Calculated properties

Y$_6$ZnGeN$_8$ (P$\bar{4}$2m, tetragonal); DFT (PBEsol); minimum optical phonon frequency ω$_{min}$ at the Γ point (imaginary modes negative): 85.40 cm^-1; direction-averaged lattice contribution to the thermal conductivity at 300 K: 5.112 W/m-K; κ$_L$ (⊥ c, 300 K): 5.492 W/m-K; c-axis lattice thermal conductivity at 300 K: 4.351 W/m-K; average lattice thermal conductivity of the isotopically pure crystal at 300 K: 5.136 W/m-K
YBaCuFeO5 (P4mm), +1% uniaxial strain along [001]; DFT (PBEsol) (remark: not the ground state); minimum optical phonon frequency ω$_{min}$ at the Γ point (imaginary modes negative): 86.19 cm^-1
Sr3CaAu (Pm-3m); MACE-MPA-0 (machine-learned potential); minimum optical phonon frequency ω$_{min}$ at the Γ point (imaginary modes negative): 42.43 cm^-1
FeGaSi (F$\bar{4}$3m, cubic), with the lattice vectors of FeGaGe; HSEsol (remark: doubtful: the cells may be in different spin or electronic states, so their differences needn't come from the stated change); minimum optical phonon frequency ω$_{min}$ at the Γ point (imaginary modes negative): 227.8 cm^-1
SrCa5P3At3 (Cm), at 6 GPa; DFT (r2SCAN); minimum optical phonon frequency ω$_{min}$ at the Γ point (imaginary modes negative): 64.23 cm^-1; average high-frequency dielectric constant: 6.167; isotropically averaged refractive index n(λ → ∞): 2.483
LaBiAl$_2$O$_6$ (R3, rhombohedral), (0001) in-plane biaxial strain of +3%; r2SCAN+D4; minimum optical phonon frequency ω$_{min}$ at the Γ point (imaginary modes negative): 68.45 cm^-1; average high-frequency dielectric constant: 5.002; isotropically averaged refractive index n(λ → ∞): 2.236; optical anisotropy Δn (n$_e$ − n$_o$): -0.045
LuAgF4 (P4/mmm); DFT (PBEsol); minimum optical phonon frequency ω$_{min}$ at the Γ point (imaginary modes negative): 72.69 cm^-1; average high-frequency dielectric constant: 2.815; absorption edge at α = 10 μm⁻¹: 5.726 eV; R(589 nm): 7.036 %; n(589 nm): 1.722; 589 nm extinction coefficient: 0.000
VW2 (P-3m1); PET-OMat-S (machine-learned potential); minimum optical phonon frequency ω$_{min}$ at the Γ point (imaginary modes negative): 156.6 cm^-1
KNdSe$_2$ (R$\bar{3}$m, rhombohedral); PET-OMat-S (machine-learned potential); minimum optical phonon frequency ω$_{min}$ at the Γ point (imaginary modes negative): 86.04 cm^-1
white P (P-1), at 1.5 GPa; rVV10; minimum optical phonon frequency ω$_{min}$ at the Γ point (imaginary modes negative): 25.49 cm^-1
Pd4AuAgSn4 (Pm); MACE-MPA-0 (machine-learned potential); minimum optical phonon frequency ω$_{min}$ at the Γ point (imaginary modes negative): 36.76 cm^-1
LaHgSi (I4$_1$md, tetragonal); hybrid DFT (HSE06); minimum optical phonon frequency ω$_{min}$ at the Γ point (imaginary modes negative): 36.70 cm^-1